Simulation summary

r²SCAN gives Au$_{5}$In$_{2}$Ni (Pmm2, #25) a unit-cell volume (8 atoms) of 139.7 Å³.